Simulation summary

According to r²SCAN, Hf3Rh2C2 [P-3m1] has a conventional cell volume (Z = 1) of 101.5 Å³.

At the LDA level, ordered Mg₂Sn₀.₅Ge₀.₅ [No. 123] shows a conventional cell volume of 135.6 Å³ and a number of atoms in the cell of 6.

According to r²SCAN+U, Mg₃O₆Ti₂ [No. 12] has a conventional cell volume (22 atoms) of 222.6 Å³.

According to HSE06+D3, Bi₂Sn₂Te₅ [No. 164] has a conventional cell volume of 282.8 Å³ and a number of atoms in the cell of 9.

At the HSE03 level, AgHgSc2Au4Si4 [Imm2] shows a conventional cell volume (24 atoms) of 433.2 Å³.

According to r²SCAN, Co₂MnNi₂Pt₂Ru [No. 123] has a conventional cell volume (Z = 2) of 204.3 Å³.

At the MACE-MPA-0 (machine-learned potential) level, O₃ScY [No. 155] shows a conventional cell volume (hexagonal axes, Z = 6) of 403.1 Å³.

According to r²SCAN+rVV10, BiTi₃ [No. 223] has a conventional cell volume (Z = 2) of 146.8 Å³.